1T'-tantalum ditelluride in C2/m
functional: r2SCAN+rVV10
DOS at EF with SOC: 0.34 per eV per atom

Ga2Pt2TiCa in P-3m1
functional: DFT-r2SCAN
DOS at EF with SOC: 0.54 per eV per atom

MnHfP in Pnma
functional: DFT-r2SCAN
DOS at EF with SOC: 0.22 per eV per atom
cohesive energy per atom with spin-orbit coupling (SOC): 5.26 eV per atom

Pd12Cu3Sn in P4/mmm
functional: DFT-r2SCAN
DOS at EF with SOC: 1.04 per eV per atom

AuPd4Cr in C2/m
functional: DFT-r2SCAN
DOS at EF with SOC: 0.96 per eV per atom

ZnPtNiCa2 in Imm2
functional: DFT-r2SCAN
DOS at EF with SOC: 0.47 per eV per atom
cohesive energy per atom with spin-orbit coupling (SOC): 3.65 eV per atom

RhBi3O7 in C2221
functional: DFT-r2SCAN
DOS at EF with SOC: 0.44 per eV per atom

SnNi4Y in Cmmm
functional: DFT-r2SCAN
DOS at EF with SOC: 0.79 per eV per atom

SnYTe in P4/nmm
functional: r2SCAN+rVV10
DOS at EF with SOC: 0.47 per eV per atom

HfScCa2P4 in P2/m
functional: DFT-r2SCAN
DOS at EF with SOC: 0.29 per eV per atom
cohesive energy per atom with spin-orbit coupling (SOC): 4.87 eV per atom

InAu3Sb2 in I4/mmm
functional: DFT-r2SCAN
DOS at EF with SOC: 0.39 per eV per atom

HfCuAl in Imm2
functional: DFT-r2SCAN
DOS at EF with SOC: 0.49 per eV per atom
cohesive energy per atom with spin-orbit coupling (SOC): 4.89 eV per atom

Au4Mg2Y3 in Amm2
functional: DFT-r2SCAN
DOS at EF with SOC: 0.65 per eV per atom

La8Si3Te4S in R-3m
functional: r2SCAN+rVV10
DOS at EF with SOC: 0.33 per eV per atom

Ag5Au2In in Pbam
functional: DFT-r2SCAN
DOS at EF with SOC: 0.25 per eV per atom

SnAg5La6 in Immm
functional: DFT-r2SCAN
DOS at EF with SOC: 0.98 per eV per atom

Ir2NiFe in P4/mmm
functional: DFT-r2SCAN
DOS at EF with SOC: 0.74 per eV per atom
cohesive energy per atom with spin-orbit coupling (SOC): 5.59 eV per atom

La2U2Se9 in Pmma
functional: r2SCAN+rVV10
DOS at EF with SOC: 0.26 per eV per atom

FeHfSc2 in Cmcm
functional: DFT-r2SCAN
DOS at EF with SOC: 0.87 per eV per atom
cohesive energy per atom with spin-orbit coupling (SOC): 4.63 eV per atom

AlTiPt2 in I4/mmm
functional: DFT-r2SCAN
DOS at EF with SOC: 0.72 per eV per atom
cohesive energy per atom with spin-orbit coupling (SOC): 5.64 eV per atom

cubic antiperovskite SnSr3O
functional: r2SCAN+rVV10
DOS at EF with SOC: 0.003 per eV per atom

Au4Cu3Pd in P4/mmm
functional: DFT-r2SCAN
DOS at EF with SOC: 0.31 per eV per atom

V5FeTe12 in P21/m
functional: r2SCAN+rVV10
DOS at EF with SOC: 0.39 per eV per atom

Co2La5Te in I4/mcm
functional: DFT-r2SCAN
DOS at EF with SOC: 0.82 per eV per atom

AgHgBr6 in P-1
functional: r2SCAN+rVV10
DOS at EF with SOC: 0.31 per eV per atom

Y3AlTe in C2/m
functional: r2SCAN+rVV10
DOS at EF with SOC: 0.47 per eV per atom

Mg4NiBi in C2/c
functional: DFT-r2SCAN
DOS at EF with SOC: 0.36 per eV per atom

Tl3Dy5 in P63/mcm
functional: DFT-r2SCAN
DOS at EF with SOC: 1.04 per eV per atom

Hf2Cr3Mn in C2/m
functional: DFT-r2SCAN
DOS at EF with SOC: 0.71 per eV per atom
cohesive energy per atom with spin-orbit coupling (SOC): 4.28 eV per atom

Mn2Ta4Si5 in Ibam
functional: DFT-r2SCAN
DOS at EF with SOC: 0.38 per eV per atom
cohesive energy per atom with spin-orbit coupling (SOC): 5.94 eV per atom

NaNiUS4 in P21/m
functional: DFT-r2SCAN
DOS at EF with SOC: 0.48 per eV per atom

Pt5TaTi2 in Ibam
functional: DFT-r2SCAN
DOS at EF with SOC: 0.42 per eV per atom
cohesive energy per atom with spin-orbit coupling (SOC): 6.22 eV per atom